Calculated properties

compound, space group, functional, result
C16H17NO5S, "P-1, #2", r²SCAN+rVV10, EFG V_zz (N) -8.56 ×10²¹ V/m²; electric field gradient asymmetry η at the nitrogen nucleus 0.15; magnitude of C_Q(N) 4.23 MHz; maximum nitrogen nuclear quadrupole resonance (NQR) frequency 3.33 MHz; EFG V_zz (S) -18.9 ×10²¹ V/m²; electric field gradient asymmetry η at the sulfur nucleus 0.29
barium strontium copper germanide (BaSrCuGe), "R3m, #160", r²SCAN+rVV10, EFG V_zz (Ge) -1.41 ×10²¹ V/m²; electric field gradient asymmetry η at the germanium nucleus 0.00; magnitude of C_Q(Ge) 6.70 MHz; maximum germanium nuclear quadrupole resonance (NQR) frequency 1.12 MHz
hafnium titanium molybdenum oxide (HfTiMoO6), "P42nm, #102", r²SCAN+U, EFG V_zz (Hf) 16.1 ×10²¹ V/m²; electric field gradient asymmetry η at the hafnium nucleus 0.05; magnitude of C_Q(Hf) 1312 MHz; maximum hafnium nuclear quadrupole resonance (NQR) frequency 281 MHz; EFG V_zz (Ti) 2.49 ×10²¹ V/m²; electric field gradient asymmetry η at the titanium nucleus 0.36
rubidium plutonium iodide (Rb6PuI8), "R-3, #148", r²SCAN+U, EFG V_zz (Rb) -1.10 ×10²¹ V/m²; electric field gradient asymmetry η at the rubidium nucleus 0.96; magnitude of C_Q(Rb) 3.54 MHz; maximum rubidium nuclear quadrupole resonance (NQR) frequency 2.02 MHz
La-Zn-Bi compound LaZnBi2, "I4/mmm, #139", r²SCAN+rVV10, EFG V_zz (La) 0.03 ×10²¹ V/m²; EFG V_zz (Zn) -1.42 ×10²¹ V/m²; electric field gradient asymmetry η at the zinc nucleus 0.00; magnitude of C_Q(Zn) 4.19 MHz; maximum zinc nuclear quadrupole resonance (NQR) frequency 1.26 MHz
La-Mg-In compound LaMg4In15, "P4/mmm, #123", r2SCAN, EFG V_zz (La) 4.49 ×10²¹ V/m²; electric field gradient asymmetry η at the lanthanum nucleus 0.00; magnitude of C_Q(La) 22.4 MHz; maximum lanthanum nuclear quadrupole resonance (NQR) frequency 4.79 MHz
C4H16N10O6S, "P-1, #2", r²SCAN+rVV10, EFG V_zz (S) 0.41 ×10²¹ V/m²; electric field gradient asymmetry η at the sulfur nucleus 0.40; magnitude of C_Q(S) 0.685 MHz; maximum sulfur nuclear quadrupole resonance (NQR) frequency 0.352 MHz
C16H20Cl2CuN4O10, "P-1, #2", r²SCAN+rVV10, EFG V_zz (Cu) -7.00 ×10²¹ V/m²; electric field gradient asymmetry η at the copper nucleus 0.54; magnitude of C_Q(Cu) 37.2 MHz; maximum copper nuclear quadrupole resonance (NQR) frequency 19.5 MHz; EFG V_zz (Cl) -0.58 ×10²¹ V/m²; electric field gradient asymmetry η at the chlorine nucleus 0.72
Ba2Ni2ClF7, P21/m, r²SCAN+U, EFG V_zz (Cl) 10.5 ×10²¹ V/m²; electric field gradient asymmetry η at the chlorine nucleus 0.15; magnitude of C_Q(Cl) 20.8 MHz; maximum chlorine nuclear quadrupole resonance (NQR) frequency 10.5 MHz
CaLaY, I4mm, r2SCAN, EFG V_zz (Ca) -0.81 ×10²¹ V/m²; electric field gradient asymmetry η at the calcium nucleus 0.11; magnitude of C_Q(Ca) 0.800 MHz; maximum calcium nuclear quadrupole resonance (NQR) frequency 0.171 MHz; EFG V_zz (La) -2.27 ×10²¹ V/m²; electric field gradient asymmetry η at the lanthanum nucleus 0.13
Y2Sc2Si2C, "I4/mmm, #139", r2SCAN, EFG V_zz (Si) -0.97 ×10²¹ V/m²; electric field gradient asymmetry η at the silicon nucleus 0.00; EFG V_zz (C) 0.99 ×10²¹ V/m²; electric field gradient asymmetry η at the carbon nucleus 0.00
C4H10N8NiS2, C2/c, r²SCAN+rVV10, EFG V_zz (Ni) -16.6 ×10²¹ V/m²; electric field gradient asymmetry η at the nickel nucleus 0.33; magnitude of C_Q(Ni) 65.1 MHz; maximum nickel nuclear quadrupole resonance (NQR) frequency 33.1 MHz; EFG V_zz (S) 21.6 ×10²¹ V/m²; electric field gradient asymmetry η at the sulfur nucleus 0.39
Ti3CoAl3Si2, P-62m, r2SCAN, EFG V_zz (Si) -1.25 ×10²¹ V/m²; electric field gradient asymmetry η at the silicon nucleus 0.00
C8H18N2NiO6, "P21, #4", r²SCAN+rVV10, EFG V_zz (Ni) -1.42 ×10²¹ V/m²; electric field gradient asymmetry η at the nickel nucleus 0.21; magnitude of C_Q(Ni) 5.58 MHz; maximum nickel nuclear quadrupole resonance (NQR) frequency 2.81 MHz
cesium beryllium chromium selenide (CsBeCrSe3), "Cmcm, #63", r²SCAN+rVV10, EFG V_zz (Cs) 9.52 ×10²¹ V/m²; electric field gradient asymmetry η at the cesium nucleus 0.82; magnitude of C_Q(Cs) 0.789 MHz; maximum cesium nuclear quadrupole resonance (NQR) frequency 0.157 MHz; EFG V_zz (Be) -0.20 ×10²¹ V/m²; electric field gradient asymmetry η at the beryllium nucleus 0.65
thallium dihydrogen arsenate, "Fdd2, #43", r2SCAN, EFG V_zz (Tl) 5.39 ×10²¹ V/m²; electric field gradient asymmetry η at the thallium nucleus 0.38; EFG V_zz (H) 2.05 ×10²¹ V/m²; electric field gradient asymmetry η at the hydrogen nucleus 0.15; magnitude of C_Q(H) 0.142 MHz; maximum hydrogen nuclear quadrupole resonance (NQR) frequency 0.112 MHz
potassium plutonium vanadium bromide (KPuVBr6), "P-31c, #163", r²SCAN+U, EFG V_zz (K) -0.52 ×10²¹ V/m²; electric field gradient asymmetry η at the potassium nucleus 0.21; magnitude of C_Q(K) 0.751 MHz; maximum potassium nuclear quadrupole resonance (NQR) frequency 0.378 MHz; EFG V_zz (V) -0.189 ×10²¹ V/m²; electric field gradient asymmetry η at the vanadium nucleus 0.82
BaSrMnWO6, F-43m, r²SCAN+U, EFG V_zz (Ba) 0.00 ×10²¹ V/m²; EFG V_zz (Sr) 0.00 ×10²¹ V/m²; EFG V_zz (Mn) -0.01 ×10²¹ V/m²; electric field gradient asymmetry η at the manganese nucleus 0.00; magnitude of C_Q(Mn) 0.077 MHz; maximum manganese nuclear quadrupole resonance (NQR) frequency 0.023 MHz
Sc2Fe9Ga8, R-3m, r2SCAN, EFG V_zz (Sc) 1.34 ×10²¹ V/m²; electric field gradient asymmetry η at the scandium nucleus 0.00; magnitude of C_Q(Sc) 7.12 MHz; maximum scandium nuclear quadrupole resonance (NQR) frequency 1.52 MHz
Ca2LaZn2Ga2, R-3m, r2SCAN, EFG V_zz (Ca) 1.43 ×10²¹ V/m²; electric field gradient asymmetry η at the calcium nucleus 0.00; magnitude of C_Q(Ca) 1.41 MHz; maximum calcium nuclear quadrupole resonance (NQR) frequency 0.303 MHz; EFG V_zz (La) 1.41 ×10²¹ V/m²; electric field gradient asymmetry η at the lanthanum nucleus 0.00
Sr-Pt-Ga-Sn compound Sr2Pt4GaSn3, "P-4m2, #115", r2SCAN, EFG V_zz (Sr) 1.04 ×10²¹ V/m²; electric field gradient asymmetry η at the strontium nucleus 0.02; magnitude of C_Q(Sr) 7.70 MHz; maximum strontium nuclear quadrupole resonance (NQR) frequency 1.28 MHz; EFG V_zz (Ga) -1.31 ×10²¹ V/m²; electric field gradient asymmetry η at the gallium nucleus 0.00
RaSrBr4, R-3m, r²SCAN+rVV10, EFG V_zz (Ra) -1.27 ×10²¹ V/m²; electric field gradient asymmetry η at the radium nucleus 0.00; EFG V_zz (Sr) -0.69 ×10²¹ V/m²; electric field gradient asymmetry η at the strontium nucleus 0.00; magnitude of C_Q(Sr) 5.07 MHz; maximum strontium nuclear quadrupole resonance (NQR) frequency 0.845 MHz
perovskite terbium scandate, -, r2SCAN, EFG V_zz (Sc) -1.35 ×10²¹ V/m²; electric field gradient asymmetry η at the scandium nucleus 0.94; magnitude of C_Q(Sc) 7.19 MHz; maximum scandium nuclear quadrupole resonance (NQR) frequency 1.39 MHz
MnTi2GeO6, R3, r²SCAN+U, EFG V_zz (Mn) -0.31 ×10²¹ V/m²; electric field gradient asymmetry η at the manganese nucleus 0.01; magnitude of C_Q(Mn) 2.51 MHz; maximum manganese nuclear quadrupole resonance (NQR) frequency 0.753 MHz; EFG V_zz (Ge) -3.10 ×10²¹ V/m²; electric field gradient asymmetry η at the germanium nucleus 0.00
calcium nickel rhodium germanide (Ca2NiRh3Ge4), "P-4m2, #115", r2SCAN, EFG V_zz (Ca) 1.18 ×10²¹ V/m²; electric field gradient asymmetry η at the calcium nucleus 0.15; magnitude of C_Q(Ca) 1.16 MHz; maximum calcium nuclear quadrupole resonance (NQR) frequency 0.248 MHz; EFG V_zz (Ni) -1.04 ×10²¹ V/m²; electric field gradient asymmetry η at the nickel nucleus 0.00
Sn2SbCl7, "C2/c, #15", r²SCAN+rVV10, EFG V_zz (Sn) -21.5 ×10²¹ V/m²; electric field gradient asymmetry η at the tin nucleus 0.34; EFG V_zz (Sb) -18.9 ×10²¹ V/m²; electric field gradient asymmetry η at the antimony nucleus 0.50; magnitude of C_Q(Sb) 249 MHz; maximum antimony nuclear quadrupole resonance (NQR) frequency 71.5 MHz
calcium yttrium sulfide (CaY2S4), "Pnma, #62", r2SCAN, EFG V_zz (Ca) -0.74 ×10²¹ V/m²; electric field gradient asymmetry η at the calcium nucleus 0.87; magnitude of C_Q(Ca) 0.727 MHz; maximum calcium nuclear quadrupole resonance (NQR) frequency 0.143 MHz
lanthanum iron nickel silicide (LaFeNiSi2), "I-4m2, #119", r2SCAN, EFG V_zz (La) -5.21 ×10²¹ V/m²; electric field gradient asymmetry η at the lanthanum nucleus 0.18; magnitude of C_Q(La) 26.0 MHz; maximum lanthanum nuclear quadrupole resonance (NQR) frequency 5.55 MHz; EFG V_zz (Fe) 1.20 ×10²¹ V/m²; electric field gradient asymmetry η at the iron nucleus 0.12
lanthanum rhodium iridium boride (La2Rh3Ir3B4), "P2/m, #10", r2SCAN, EFG V_zz (La) 33.9 ×10²¹ V/m²; electric field gradient asymmetry η at the lanthanum nucleus 0.11; magnitude of C_Q(La) 169 MHz; maximum lanthanum nuclear quadrupole resonance (NQR) frequency 36.1 MHz
Cs-Rb-Au-Bi compound Cs2RbAu3Bi2, "R-3m, #166", r²SCAN+rVV10, EFG V_zz (Cs) 6.02 ×10²¹ V/m²; electric field gradient asymmetry η at the cesium nucleus 0.00; magnitude of C_Q(Cs) 0.499 MHz; maximum cesium nuclear quadrupole resonance (NQR) frequency 0.107 MHz; EFG V_zz (Rb) -2.02 ×10²¹ V/m²; electric field gradient asymmetry η at the rubidium nucleus 0.00
Y-Zn compound Y3Zn2, "P4/mbm, #127", r2SCAN, EFG V_zz (Zn) 4.57 ×10²¹ V/m²; electric field gradient asymmetry η at the zinc nucleus 0.32; magnitude of C_Q(Zn) 13.5 MHz; maximum zinc nuclear quadrupole resonance (NQR) frequency 3.96 MHz
Sr-Fe-Sn compound SrFe2Sn2, "Pmmn, #59", r2SCAN, EFG V_zz (Sn) 15.6 ×10²¹ V/m²; electric field gradient asymmetry η at the tin nucleus 0.04